{"compound": "Rb₂MgZnF₆", "space_group": "No. 123", "method": "r²SCAN shifted to the HSE06 gap", "photon energy at which the direct absorption coefficient reaches 1 μm⁻¹ [eV]": 8.78, "calculated absorption onset relative to the band gap [eV]": 1.11, "photon energy at which the direct absorption coefficient reaches 10 μm⁻¹ [eV]": 9.17, "linear absorption coefficient (direct transitions, 589 nm) [per μm]": 0.00, "ideal solar cell efficiency η (thickness L = 0.5 μm, direct absorption) [%]": 0.0}
{"compound": "Sc₂RhGa", "space_group": "No. 123", "method": "r2SCAN meta-GGA", "unscreened plasma frequency [eV]": 4.64, "square root of the mean-square Fermi velocity [×10⁵ m/s]": 5.27, "figure of merit ρ0λ [×10⁻¹⁶ Ω m²]": 12.8, "plasma frequency along the direction where it is lowest [eV]": 4.57, "ħω_p (max) [eV]": 4.79, "ρ0λ along the best axis [×10⁻¹⁶ Ω m²]": 12.7}
{"compound": "Mg2PdO4", "space_group": "Cmmm", "method": "DFT-LDA", "remark": "doubtful: it includes the strain energy of another functional's geometry", "formation enthalpy [eV per atom]": -2.1}
{"compound": "CdZn₄Se₄Te", "space_group": "No. 44", "system": "at 1.5 GPa", "method": "DFT (PBEsol)", "lowest q = 0 optical phonon frequency ν_opt (minus sign if imaginary) [cm-1]": 32.19}
{"compound": "SrFe₄O₇ (21̄1̄2)", "space_group": "No. 163", "method": "r2SCAN meta-GGA", "γ_surf [J m-2]": 1.1}
{"compound": "CdZnTe₂", "space_group": "No. 122", "method": "r²SCAN+rVV10", "electric field gradient Vzz at Cd [×10²¹ V/m²]": 1.49, "EFG asymmetry (Cd)": 0.00, "electric field gradient Vzz at Zn [×10²¹ V/m²]": -0.35, "EFG asymmetry (Zn)": 0.00, "Zn NQCC (absolute value) [MHz]": 1.03, "highest ν_NQR(Zn) [MHz]": 0.310}
{"compound": "Ba₈AuN₂", "space_group": "No. 12", "method": "r²SCAN+rVV10", "G [GPa]": 3.5, "E [GPa]": 9.2, "Poisson ratio": 0.31, "crystallographic density Dx [g/cm³]": 3.89, "B [GPa]": 7.8, "universal elastic anisotropy (AU)": 1.7}
{"compound": "NiCu₃", "space_group": "No. 221", "method": "r2SCAN meta-GGA", "direction-averaged coefficient of linear thermal expansion (CLTE) at 300 K [10⁻⁶/K]": 13.5, "mean coefficient of linear thermal expansion from 300 to 1000 K [10⁻⁶/K]": 14.3, "coefficient of thermal expansion at 300 K in the full quasiharmonic approximation [10⁻⁶/K]": 14.6, "electronic contribution to the CTE [10⁻⁶/K]": 0.1, "average Gruneisen parameter at 300 K": 2.01, "rate of pressure rise with temperature at constant volume at 300 K [MPa/K]": 7.0}
{"compound": "Sm₂GeB₂O₈", "space_group": "No. 60", "method": "r2SCAN meta-GGA", "electronic contribution to the dielectric constant": 3.56, "ionic part of the relative permittivity": 8.29, "refractive index": 1.89, "linear birefringence": 0.053, "optical reflectivity at photon energies below Eg": 0.094, "electronic polarisability [Å³ per formula unit]": 15.6}
{"compound": "C₄H₄BrN₂NaO₃", "space_group": "No. 15", "method": "r²SCAN+rVV10", "bulk modulus [GPa]": 23}
{"compound": "Mn₂GaCr₃S₈", "space_group": "No. 166", "method": "r2SCAN meta-GGA", "distance to the convex hull [meV per atom]": 22, "energy of cohesion [eV per atom]": 4.14, "crystallographic density Dx [g/cm³]": 3.77}
{"compound": "PbGe₃O₈", "space_group": "No. 3", "method": "TM", "remark": "doubtful: the cell isn't fully relaxed", "formation enthalpy [eV per atom]": -1.5}
{"compound": "LaNiGa₂", "space_group": "No. 65", "method": "r2SCAN meta-GGA", "area-averaged γ of the equilibrium crystal shape (ECS) [J m-2]": 1.207, "flatness of the minimum-surface-energy crystal shape": 1.04, "elongation ratio of the Wulff shape": 1.12, "sphericity of the Wulff shape": 0.94, "nanoparticle formation energy (size 5 nm) [eV per atom]": -0.482}
{"compound": "BaAg₂MgV₂O₈", "space_group": "No. 147", "system": "substitutional N on the O site, Wyckoff 6g, x = 0.09, y = 0.33, z = 0.68, equilibrium with the decomposition phases", "method": "r²SCAN with HSE06 band edges", "defect formation energy ΔHD,q (q = +2, EF = EV) [eV]": 2.68, "defect formation energy ΔHD,q (q = 0, EF = EV) [eV]": 4.77, "defect formation energy ΔHD,q (q = -1, EF = EV) [eV]": 6.44}
{"compound": "Fe2Ta2O7", "space_group": "C2/m", "method": "r²SCAN+U", "log-log slope of magnetic moment versus volume": 0.05, "B [GPa]": 84.7}
{"compound": "μ-Nb6Co7", "space_group": "R-3m", "method": "r2SCAN meta-GGA", "average DOS within approximately ±0.4 eV of the Fermi level [states/eV per atom]": 0.997, "spin polarization ratio near the Fermi energy [%]": -9.62, "highest spin magnetic moment among all atomic sites [μ_B]": 1.872}
{"compound": "Ba₂Pd₃ZnSn₄", "space_group": "No. 115", "method": "r2SCAN meta-GGA", "Sn 5s PDOS per atom integrated over occupied states": 1.6, "tin 5s band centre (filled states only, Fermi level at zero) [eV]": -7.28, "Sn 5p PDOS per atom integrated over occupied states": 3.1, "tin 5p band centre (filled states only, Fermi level at zero) [eV]": -2.45}
{"compound": "PdCrTe₄", "space_group": "No. 12", "method": "r²SCAN+rVV10", "total magnetic moment per atom [Bohr magnetons per atom]": 0.0}
{"compound": "Zn₇Be₄Si₅B₂O₂₄", "space_group": "No. 1", "method": "HSE06 hybrid DFT", "formation enthalpy [eV per atom]": -2.4}
{"compound": "LaMn₃Rh₄O₁₂", "space_group": "No. 204", "method": "r²SCAN with spin–orbit coupling", "orbital moment per Mn atom (M ∥ a) [μ_B]": -0.005}
{"compound": "K₄BiF", "space_group": "No. 63", "method": "r²SCAN shifted to the HSE06 gap with spin–orbit coupling", "calculated absorption onset relative to the band gap [eV]": 0.14, "photon energy at which the direct absorption coefficient reaches 10 μm⁻¹ [eV]": 1.58, "linear absorption coefficient (direct transitions, 589 nm) [per μm]": 24, "ideal solar cell efficiency η (thickness L = 0.5 μm, direct absorption) [%]": 14.3}
{"compound": "Ca₂MgAs₂", "space_group": "No. 36", "method": "r²SCAN and r²SCAN+rVV10", "remark": "signs depend on the cell's orientation", "r23 (electronic contribution) [pm/V]": 0.69, "r42 (electronic contribution) [pm/V]": 0.70, "r13 (electronic contribution) [pm/V]": -0.32, "r51 (electronic contribution) [pm/V]": -0.33, "r33 (electronic contribution) [pm/V]": 0.35}
{"compound": "CeHf₇O₁₆", "space_group": "No. 2", "system": "electrons in the conduction band", "method": "r²SCAN with spin–orbit coupling", "remark": "The electrons are so heavy that they may hop rather than move in bands, which the calculation assumes", "(PF/τ)_max (300 K) [×10¹⁰ W/(m K² s)]": 0.15, "(PF/τ)_max (600 K) [×10¹⁰ W/(m K² s)]": 0.087, "(PF/τ)_max (900 K) [×10¹⁰ W/(m K² s)]": 0.067}
{"compound": "MgAgSb", "space_group": "F-43m", "method": "r2SCAN meta-GGA", "crystallographic density Dx [g/cm³]": 6.12, "formation energy ΔEcp relative to the most competing phases [meV per atom]": 20, "energy of cohesion [eV per atom]": 2.64, "density of states at the Fermi energy [per eV per atom]": 0.13}
{"compound": "Na₄SnSe₄", "space_group": "No. 114", "method": "r²SCAN+rVV10 and r²SCAN", "elastic stiffness constant C11 [GPa]": 41.1, "elastic stiffness constant C12 [GPa]": 11.1, "elastic stiffness constant C13 [GPa]": 17.3, "elastic stiffness constant C33 [GPa]": 53.5, "elastic stiffness constant C44 [GPa]": 5.9, "elastic stiffness constant C66 [GPa]": 11.6}
{"compound": "LiSrGaN₂", "space_group": "No. 12", "method": "r2SCAN meta-GGA", "electron effective mass m* [m0]": 0.27}
{"compound": "TiRhAuSn", "space_group": "F-43m", "system": "on the lattice of TiRhCuSn", "method": "TASK", "average DOS within approximately ±0.2 eV of the Fermi level [states/eV per atom]": 0.594, "average band velocity magnitude at EF [10⁵ m/s]": 3.917}
{"compound": "Cs4RbNaAs2", "space_group": "P-6m2", "method": "r²SCAN+rVV10", "⟨q_Bader⟩(Cs) [e]": 0.61, "⟨q_Bader⟩(Rb) [e]": 0.66, "⟨q_Bader⟩(Na) [e]": 0.75, "⟨q_Bader⟩(As) [e]": -1.93}
{"compound": "ZrSc₇Pt₄Zn₂", "space_group": "No. 12", "system": "close dopant pair", "method": "HISS", "remark": "doubtful: it includes the strain energy of another functional's geometry", "defect–defect interaction energy (negative if attractive) [eV]": 0.007}
{"compound": "CaN₂Cl₂", "space_group": "No. 12", "system": "biaxially strained by +2.4% in the (001) plane", "method": "evGW@r²SCAN", "calculated bandgap [eV]": 10.8}
{"compound": "SbF3", "space_group": "Ama2", "system": "at 0.5 GPa", "method": "HSE06+D3", "lowest q = 0 optical phonon frequency ν_opt (minus sign if imaginary) [cm-1]": 71.59}
{"compound": "Yb3SiO", "space_group": "Pnma", "system": "(021) surface", "method": "r²SCAN+rVV10", "remark": "perhaps lowered by a distortion", "γ_surf [J m-2]": 1.4}